## Ta-Mn-Pt compound TaMnPt$_{6}$ (space group P4/mmm)
r2SCAN meta-GGA results
remark: metallic, and in good metals electrons carry most of the heat
B/G: 2.33
speed of longitudinal sound waves: 4.57 km s⁻¹
transverse wave speed c$_{T}$: 2.39 km s⁻¹
v$_{m}$: 2.67 km s⁻¹
θ$_{Debye}$: 320 K
minimum lattice contribution to the thermal conductivity: 0.84 W/(m K)

## HfNbNiP (hafnium niobium nickel phosphide) (space group P2$_{1}$/m)
r2SCAN meta-GGA results
remark: metallic, and in good metals electrons carry most of the heat
B/G: 1.84
speed of longitudinal sound waves: 5.89 km s⁻¹
transverse wave speed c$_{T}$: 3.31 km s⁻¹
v$_{m}$: 3.68 km s⁻¹
θ$_{Debye}$: 442 K
minimum lattice contribution to the thermal conductivity: 1.1 W/(m K)

## Ag3TaSe3S (space group R3m)
r2SCAN+rVV10 results
B/G: 2.46
speed of longitudinal sound waves: 2.58 km s⁻¹
transverse wave speed c$_{T}$: 1.33 km s⁻¹
v$_{m}$: 1.48 km s⁻¹
θ$_{Debye}$: 145 K
minimum lattice contribution to the thermal conductivity: 0.31 W/(m K)

## C18H12AuS12 (space group P-1)
r2SCAN+rVV10 results
remark: metallic, and in good metals electrons carry most of the heat
B/G: 1.75
speed of longitudinal sound waves: 3.71 km s⁻¹
transverse wave speed c$_{T}$: 2.12 km s⁻¹
v$_{m}$: 2.35 km s⁻¹
θ$_{Debye}$: 301 K
minimum lattice contribution to the thermal conductivity: 0.82 W/(m K)

## luzonite-type Ga$_{3}$AlAs$_{4}$
r2SCAN meta-GGA results
B/G: 1.56
speed of longitudinal sound waves: 5.27 km s⁻¹
transverse wave speed c$_{T}$: 3.10 km s⁻¹
v$_{m}$: 3.43 km s⁻¹
θ$_{Debye}$: 361 K
minimum lattice contribution to the thermal conductivity: 0.79 W/(m K)

## Ti5FeCo6 (space group Immm)
r2SCAN meta-GGA results
remark: metallic, and in good metals electrons carry most of the heat
B/G: 1.76
speed of longitudinal sound waves: 6.52 km s⁻¹
transverse wave speed c$_{T}$: 3.71 km s⁻¹
v$_{m}$: 4.12 km s⁻¹
θ$_{Debye}$: 522 K
minimum lattice contribution to the thermal conductivity: 1.4 W/(m K)